intermetallic MgAg2Zn (P4/mmm) / WC / volume of the conventional unit cell: 65.30 Å³ / number of formula units Z: 1
MoSi2C3 (P3m1) / optB88-vdW / volume of the conventional unit cell (6 atoms): 68.02 Å³
Mn3Ge5Br16 (Cm) / r²SCAN / volume of the conventional unit cell: 1515 Å³ / number of formula units Z: 2
CuSbTe2 (Pnma) / PBE+D3(BJ) / volume of the conventional unit cell: 447.2 Å³ / number of atoms in the cell: 16